AuGaS₂ (I4̄2d) by DFT-PBEsol (remark: without LO-TO splitting) => highest zone-center phonon frequency 347 cm⁻¹
ordered Zr₀.₁₂₅Ti₀.₈₇₅N (Fm3̄m), Zr 3d5/2 core level by DFT-HSE06 => binding energy from the Fermi level 178.57 eV